r2SCAN+rVV10 with HSE06 band edges predicts that a Sn interstitial in 1T-SnSe₂ [P3̄m1, #164] (remark: further charges may be stable) has a (+4/+2) level relative to the valence band maximum of 0.52 eV, a (+4/+2) level's depth below the conduction band minimum of 0.78 eV, a (+2/+1) level relative to the valence band maximum of 1.22 eV, a (+2/+1) level's depth below the conduction band minimum of 0.08 eV, a (+1/0) level relative to the valence band maximum of 1.28 eV and a (+1/0) level's depth below the conduction band minimum of 0.02 eV.
HSE06 gives In at the Ge position in amorphous GeO₂ (site-averaged) (remark: this method failed its lab check; a learned potential made the glass) a (0/-1) level relative to the valence band maximum of 1.85 eV and a (0/-1) level's depth below the conduction band minimum of 3.37 eV.
HSE06 predicts that H in an interstitial position in CuAu-ordered Ga₀.₅Al₀.₅N [P4̄m2, #115] has a (+1/-1) level relative to the valence band maximum of 2.93 eV and a (+1/-1) level's depth below the conduction band minimum of 1.23 eV.
r2SCAN with HSE06 band edges gives F at the O position in MoSrO₄ [P2₁/c, #14] (on the 4e position, fractional coordinates 0.34, 0.6, 0.01) (remark: further charges may be stable) a (+1/0) level relative to the valence band maximum of 4.17 eV and a (+1/0) level's depth below the conduction band minimum of 1.58 eV.
r2SCAN with HSE06 band edges predicts that Bi on Er's site in ErBi2O4Cl [P4/mmm] (remark: further charges may be stable; 4f levels left out) has a (+2/+1) level relative to the valence band maximum of 0.72 eV, a (+2/+1) level's depth below the conduction band minimum of 1.73 eV, a (+1/0) level relative to the valence band maximum of 0.81 eV and a (+1/0) level's depth below the conduction band minimum of 1.64 eV.
r2SCAN with HSE06 band edges predicts that Ni at the Zn position in ZnCu₂SiTeS₃ [Cm, #8] (remark: further charges may be stable) has a (0/-1) level relative to the valence band maximum of 0.98 eV and a (0/-1) level's depth below the conduction band minimum of 0.87 eV.
HSE06 predicts that F at the C position paired with P at the C position in 4H-SiC [P6₃mc, #186] has a (+2/+1) level relative to the valence band maximum of 2.36 eV, a (+2/+1) level's depth below the conduction band minimum of 0.78 eV, a (+1/0) level relative to the valence band maximum of 2.55 eV and a (+1/0) level's depth below the conduction band minimum of 0.59 eV.
HSE06 gives the Al vacancy paired with H in an interstitial position in wurtzite AlN a (+1/0) level relative to the valence band maximum of 1.04 eV, a (+1/0) level's depth below the conduction band minimum of 4.56 eV, a (0/-1) level relative to the valence band maximum of 1.89 eV, a (0/-1) level's depth below the conduction band minimum of 3.71 eV, a (-1/-2) level relative to the valence band maximum of 2.30 eV and a (-1/-2) level's depth below the conduction band minimum of 3.30 eV.
r²SCAN predicts that S at the As position paired with the As vacancy in CuAu-type In₀.₅Ga₀.₅As (atomically ordered alloy) has a (+2/0) level relative to the valence band maximum of 0.36 eV.
r2SCAN with HSE06 band edges gives the Ba vacancy in TaLaBa₂O₆ [P2₁/c, #14] (remark: further charges may be stable) a (+2/-1) level relative to the valence band maximum of 0.79 eV, a (+2/-1) level's depth below the conduction band minimum of 4.31 eV, a (-1/-2) level relative to the valence band maximum of 1.11 eV and a (-1/-2) level's depth below the conduction band minimum of 3.99 eV.
r2SCAN+rVV10 with HSE06 band edges predicts that the Pr vacancy in PrOBr [P4/nmm, #129] (remark: 4f levels left out) has a (+3/+2) level relative to the valence band maximum of 0.56 eV, a (+3/+2) level's depth below the conduction band minimum of 4.96 eV, a (+2/+1) level relative to the valence band maximum of 1.17 eV, a (+2/+1) level's depth below the conduction band minimum of 4.36 eV, a (+1/-2) level relative to the valence band maximum of 1.48 eV and a (+1/-2) level's depth below the conduction band minimum of 4.05 eV.
DD-RSH-CAM gives a Zn antisite on the Te site in ordered Mg₀.₅Zn₀.₅Te [P4̄m2, #115] a (+2/+1) level relative to the valence band maximum of 1.42 eV, a (+2/+1) level's depth below the conduction band minimum of 1.70 eV, a (+1/0) level relative to the valence band maximum of 1.71 eV, a (+1/0) level's depth below the conduction band minimum of 1.41 eV, a (0/-1) level relative to the valence band maximum of 2.21 eV and a (0/-1) level's depth below the conduction band minimum of 0.92 eV.
r2SCAN with HSE06 band edges gives F at the Se position in CdCuAgSiSe₄ [I4̄, #82] a (+1/0) level relative to the valence band maximum of 1.36 eV and a (+1/0) level's depth below the conduction band minimum of 0.01 eV.
r2SCAN+rVV10 with HSE06 band edges predicts that Sb on Sn's site in AgCuZnSnSe4 [I-4] has a (+1/0) level relative to the valence band maximum of 0.47 eV and a (+1/0) level's depth below the conduction band minimum of 0.32 eV.
r2SCAN with HSE06 band edges gives a Li interstitial in TbLiSe₂ [R3̄m, #166] (remark: 4f levels left out) a (+1/0) level relative to the valence band maximum of 2.29 eV and a (+1/0) level's depth below the conduction band minimum of 0.02 eV.
HSE06 predicts that C on O's site in baddeleyite-type NbON [P21/c] has a (+4/+2) level relative to the valence band maximum of 1.59 eV, a (+4/+2) level's depth below the conduction band minimum of 1.17 eV, a (+2/+1) level relative to the valence band maximum of 2.01 eV and a (+2/+1) level's depth below the conduction band minimum of 0.75 eV.
r2SCAN with HSE06 band edges gives Ni at the Ti position in TiPbO₃ [C2/c, #15] (on the 4e position, fractional coordinates 0, 0.7, 0.25) (remark: further charges may be stable) a (+2/0) level relative to the valence band maximum of 0.59 eV and a (+2/0) level's depth below the conduction band minimum of 3.26 eV.
HSE06 gives a K antisite on the Zr site in K₂ZrB₂O₆ [R3̄m, #166] a (-2/-3) level relative to the valence band maximum of 1.53 eV and a (-2/-3) level's depth below the conduction band minimum of 3.77 eV.
r2SCAN with HSE06 band edges predicts that a Be interstitial in BeZn₃O₄ [Pmn2₁, #31] (remark: further charges may be stable) has a (+2/+1) level relative to the valence band maximum of 3.26 eV, a (+2/+1) level's depth below the conduction band minimum of 0.22 eV and a (+1/0) level's depth below the conduction band minimum of 0.06 eV.
r²SCAN gives C on O's site next to interstitial Li in β-Ga2O3 [C2/m] (remark: the host may rearrange around C_O–Li_i(+3)) a (+3/+1) level relative to the valence band maximum of 1.03 eV.
HSE06 predicts that a N antisite on the S site in hexagonal β-CuSCN has a (0/-1) level relative to the valence band maximum of 0.80 eV and a (0/-1) level's depth below the conduction band minimum of 2.40 eV.
DD-RSH-CAM gives the B vacancy in La₃BO₃N₂ [Pnma, #62] a (+3/+2) level relative to the valence band maximum of 1.28 eV, a (+3/+2) level's depth below the conduction band minimum of 1.40 eV, a (+2/+1) level relative to the valence band maximum of 1.73 eV, a (+2/+1) level's depth below the conduction band minimum of 0.96 eV, a (+1/0) level relative to the valence band maximum of 1.88 eV and a (+1/0) level's depth below the conduction band minimum of 0.81 eV.
HSE06 predicts that Sr on In's site in Sr2InTaO6 [C2/m] has a (+1/0) level relative to the valence band maximum of 0.70 eV, a (+1/0) level's depth below the conduction band minimum of 5.02 eV, a (0/-1) level relative to the valence band maximum of 0.73 eV and a (0/-1) level's depth below the conduction band minimum of 5.00 eV.
HSE06 predicts that F at the O position in BaHfB₂O₆ [R3̄c, #167] (remark: further charges may be stable) has a (+1/-1) level relative to the valence band maximum of 4.89 eV and a (+1/-1) level's depth below the conduction band minimum of 1.70 eV.
HSE06 gives C on B's site next to C on B's site in BN [F-43m] a (+2/+1) level relative to the valence band maximum of 3.93 eV, a (+2/+1) level's depth below the conduction band minimum of 1.86 eV, a (+1/0) level relative to the valence band maximum of 4.02 eV and a (+1/0) level's depth below the conduction band minimum of 1.77 eV.
DD-RSH-CAM gives H in an interstitial position in ordered WSe₀.₅S₁.₅ [Pm, #6] a (+1/0) level relative to the valence band maximum of 1.21 eV, a (+1/0) level's depth below the conduction band minimum of 0.36 eV, a (0/-1) level relative to the valence band maximum of 1.29 eV and a (0/-1) level's depth below the conduction band minimum of 0.27 eV.
r2SCAN with HSE06 band edges gives a Ga antisite on the Cd site in wurtz-stannite GaCd₂AgS₄ (remark: further charges may be stable) a (+1/0) level relative to the valence band maximum of 2.19 eV and a (+1/0) level's depth below the conduction band minimum of 0.03 eV.
r2SCAN with HSE06 band edges predicts that C at the O position in B-type Sc₂O₃ [C2/m, #12] (2a site at (0, 0, 0)) (remark: further charges may be stable) has a (-1/-2) level relative to the valence band maximum of 2.94 eV and a (-1/-2) level's depth below the conduction band minimum of 2.29 eV.
HSE06 predicts that the S vacancy in ordered Zr₀.₅Ti₀.₅S₂ [C2/m, #12] (Wyckoff position 4i (0.12, 0, 0.77)) (remark: further charges may be stable) has a (+2/+1) level relative to the valence band maximum of 0.80 eV and a (+2/+1) level's depth below the conduction band minimum of 0.32 eV.
DD-RSH-CAM predicts that H in an interstitial position in Zn₄P₆N₁₂S [I4̄3m, #217] has a (+1/-1) level relative to the valence band maximum of 4.58 eV and a (+1/-1) level's depth below the conduction band minimum of 2.26 eV.
HSE06 predicts that F at the Se position in ordered Cd₀.₂₅Zn₀.₇₅Se [Amm2, #38] (Wyckoff 2b, (x, y, z) = (0.5, 0, 0.86)) has a (+1/-1) level relative to the valence band maximum of 1.77 eV and a (+1/-1) level's depth below the conduction band minimum of 0.26 eV.
r2SCAN with HSE06 band edges gives Te on As's site in Ti2Rh2SbAs [Pm] (site 1b at 0.62 0.5 0.37) a (+1/0) level relative to the valence band maximum of 1.48 eV and a (+1/0) level's depth below the conduction band minimum of 0.01 eV.